First-principles data

r²SCAN+rVV10 gives Ba3SnS5 in I4/mcm a Pugh ratio (K/G) of 1.66, a longitudinal wave velocity of 4.06 km s⁻¹, a transverse speed of sound of 2.35 km s⁻¹, a mean sound velocity v_m of 2.61 km s⁻¹, a Debye temperature of 255 K and a minimum lattice thermal conductivity κ_min of 0.53 W/mK.
r²SCAN gives ZrRuTe in F-43m (+0.8% uniaxial strain along [111]) a frequency of the lowest Γ-point optical mode (negative values denote imaginary frequencies) of 177.0 cm-1.
r²SCAN gives AgSe2 in Pnnm a one-dimensional rms displacement of Ag atoms at 298 K of 0.134 angstrom and a one-dimensional rms displacement of Se atoms at 298 K of 0.128 angstrom.
r²SCAN shifted to the HSE06 gap predicts that AgNiSbS3 in P212121 has a calculated offset of the absorption onset above the band gap of 0.17 eV, a photon energy hν at the 10 per micron onset of direct absorption of 2.11 eV, a direct absorption coefficient at 589 nm of 8.8 per μm and a photovoltaic efficiency limit of a 0.5 μm film from direct optical transitions of 23.4 %.